Simulation summary

compound, symmetry, method, remark, result
Ag5PtMg6, Cmmm, r2SCAN meta-GGA, -, unit-cell volume 421.4 Å³; number of atoms in the cell 24; volume per atom 17.56 Å³
Pb3STeSe, C2, HSE06 hybrid DFT, -, unit-cell volume 362.3 Å³; number of atoms in the cell 12
Ag2AcBSe3S, P1, HSE06 hybrid DFT, doubtful, unit-cell volume 178.6 Å³; number of atoms in the cell 8
SnGeSeTe, Pmm2, GGA-PBE, -, unit-cell volume (4 atoms) 117.4 Å³
SiO2, P6222, GGA-PBE, -, unit-cell volume (9 atoms) 128.0 Å³
manganese fluorosilicate, R-3, r2SCAN meta-GGA, -, unit-cell volume (hexagonal axes) 285.8 Å³; number of formula units Z 3; volume per atom 11.91 Å³
LuSc3La2O9, P3m1, r2SCAN meta-GGA, -, unit-cell volume (Z = 1) 197.0 Å³
Cd3SeTe2, I-4m2, bond-order (force field), -, unit-cell volume 380.7 Å³; number of atoms in the cell 12
Ca2TiZrO6, P4/mmm, r2SCAN meta-GGA, -, unit-cell volume 126.6 Å³; number of atoms in the cell 10; volume per atom 12.66 Å³
Ga2MgSe2Te2, P1, GGA-PBEsol, -, unit-cell volume (Z = 1) 197.4 Å³
CaAu2AgZn2, P-3m1, MACE-MPA-0 (machine-learned potential), -, unit-cell volume 118.9 Å³; number of atoms in the cell 6
Ba4BiAsO8, Cmmm, BEEF-vdW, -, unit-cell volume (28 atoms) 486.8 Å³